Simulation summary

Compound, Symmetry, Functional, Result
Li3Np2TiS6, C2/m, r2SCAN meta-GGA, field gradient Vzz (Ti) 4.92 ×10²¹ V/m²; field gradient's asymmetry (Ti) 0.26; quadrupole coupling size (Ti) 29.4 MHz; highest NQR line (Ti) 6.26 MHz
TiTaRh6, P4/mmm, r2SCAN meta-GGA, field gradient Vzz (Ti) -0.02 ×10²¹ V/m²